| compound | symmetry | theory | remark | energy difference ΔE with respect to the I4̄ arrangement having 100% dissimilar-atom pairs [meV per atom] |
|---|---|---|---|---|
| BGeLiS₄ | #5 | MS1 | doubtful: it includes the strain energy of another functional's geometry | 141.2 |